baddeleyite-type HfO₂, N_O-N_O complex
functional: HSE06
association energy (EF = Ev + Eg/2, positive = bound): -0.24 eV
association energy (n-type limit, EF = Ec, positive = bound): -0.24 eV
association energy (neutral pair from neutral constituents, positive = bound): 1.48 eV